r2SCAN+rVV10 gives La2FeS4 (space group Pnma) a formation energy of -1.9 eV per atom.
r²SCAN predicts that TlRhO3 (space group Pnma) has a formation energy of -0.8 eV per atom.
r²SCAN gives hexagonal Hf2PtP2 (space group P6_3/mmc, hexagonal) a formation energy of -1.2 eV per atom.
r2SCAN+rVV10 predicts that tetragonal AuInZrO5 (space group P42_12, tetragonal) (no spin) has a formation energy of -2.0 eV per atom.
r²SCAN predicts that tetragonal Ba2TaO4 (space group I4/mmm, tetragonal) has a formation energy of -3.0 eV per atom.
AM05 predicts that trigonal MoWSi2C4 (space group P3m1, trigonal) has a formation energy of 0.2 eV per atom.
WC predicts that rhombohedral Al2GaB6 (space group R-3m, rhombohedral) has a formation energy of 0.1 eV per atom.
SCAN predicts that monoclinic CaSnC4N4S4 (space group C2, monoclinic) (remark: doubtful: it includes the strain energy of another functional's geometry) has a formation energy of -0.2 eV per atom.
PBEsol gives PbSi4O9 (space group C2) a formation energy of -2.6 eV per atom.
r²SCAN gives orthorhombic YNi2Ge (space group Pnma, orthorhombic) a formation energy of -0.6 eV per atom.
r2SCAN+rVV10 gives KCuHgBr4 (space group P21/m) a formation energy of -0.9 eV per atom.
r²SCAN gives MgAgP (space group P63/mmc) a formation energy of -0.2 eV per atom.